[PET-OMat-S (machine-learned potential)] LaNi₂GeN (Cmcm, No. 63): incompressibility = 140 GPa
[optB88-vdW] YHCl₂ (P6₃/mmc, No. 194): incompressibility = 33 GPa
[r2SCAN+rVV10] Tb2AgZn (P4/mmm): incompressibility = 71 GPa
[DFT-r2SCAN] intermetallic Ca₂Pt₂Al₃ (C2/m, No. 12): incompressibility = 81 GPa